DFT results

[r2SCAN and r2SCAN+rVV10] SeS2 [P1] (remark: signs depend on the cell's orientation): electronic contribution to the electro-optic coefficient r62 = 2.36 pm/V, electronic contribution to the electro-optic coefficient r21 = 1.90 pm/V, electronic contribution to the electro-optic coefficient r22 = 1.12 pm/V, electronic contribution to the electro-optic coefficient r52 = -1.39 pm/V, electronic contribution to the electro-optic coefficient r63 = -1.56 pm/V, electronic contribution to the electro-optic coefficient r41 = -1.12 pm/V
[DFT (PBEsol)] (010) monoclinic Sc4BBr3Cl2 surface [C2/m, #12], 3.6 Å film: conduction band minimum below the vacuum level = 2.9 eV
[r2SCAN meta-GGA] cubic V6MnFe [Pm-3, #200]: spontaneous magnetization = 0.19 T, spin polarisation P(E_F) = -17 %
[derived from AMSET without the carriers' screening of phonons (r2SCAN's bands fitted to HSE06's, with spin-orbit coupling), and from the phonons' Boltzmann equation (r2SCAN)] trigonal AlSiCN [P3m1, #156]: peak p-type ZT at 600 K with the lattice thermal conductivity scaled from 300 K = 0.0056
[r2SCAN meta-GGA] orthorhombic Ni3Ir [Pnma, #62]: μ_Ir = 0.43 Bohr magnetons
[r2SCAN meta-GGA] orthorhombic Sn2Mg2S3Se [Pmm2, #25]: frequency of the lowest Γ-point optical mode (negative values denote imaginary frequencies) = -90.31 cm-1
[r2SCAN+rVV10] tetragonal RbKFe2P2 [P4mm, #99]: magnitude of the K quadrupole coupling constant = 1.48 MHz, K NQR frequency ν_NQR (highest line) = 0.741 MHz, electric field gradient V_zz at Fe = 3.30 ×10²¹ V/m², EFG asymmetry parameter η at the Fe site = 0.02
[r2SCAN+rVV10] P63/mmc BN(0001) on C2/m In2Ge2O7(010): work of separation = 0.471 J/m², d_min (film–substrate) = 2.66 Å, interface dipole = -0.798 eV
[DFT (PBEsol)] cubic Hf3N4, -1.5% uniaxial strain along [110]: strain energy = 2.903 meV atom⁻¹, applied uniaxial stress (σ > 0 for tension) = -6.047 GPa
[r2SCAN meta-GGA] tetragonal SrMg2SnGe [I4mm, #107]: intraband plasma frequency = 2.79 eV, rms Fermi velocity ⟨v_F²⟩^(1/2) = 5.71 ×10⁵ m/s, λ × ρ_0 = 37.8 ×10⁻¹⁶ Ω m², ħω_p,min = 2.76 eV, Drude plasma energy (maximum over directions) = 2.81 eV, product of resistivity and electron mean free path along the most favourable axis = 35.7 ×10⁻¹⁶ Ω m²
[full matrix elements in PBEsol, on HSE06's bands] defect chalcopyrite HgGa2Se4 [I-4, #82]: μ_e from full e–ph matrix elements = 560 cm²/Vs
[r2SCAN meta-GGA] trigonal FeTa2S4 [P-3m1, #164]: mean local plus induced spin moment per Fe atom = 3.37 Bohr magnetons
[HSE06 hybrid DFT] NbOsBi [F-43m]: conduction-band effective mass = 0.33 m_e
[HSE06 hybrid DFT] monoclinic CeBi3S6 [P2_1/m, #11]: computed band gap = 2.0 eV
[r2SCAN meta-GGA] monoclinic KNd2NbO6 [C2/m, #12]: ω_LO,max = 843 cm-1
[r2SCAN meta-GGA] orthorhombic ScTiB3 [Cmcm, #63]: real part of the dielectric constant at a wavelength of 633 nm = 7.1, absorptive part ε_2 of the complex permittivity for 633 nm light = 15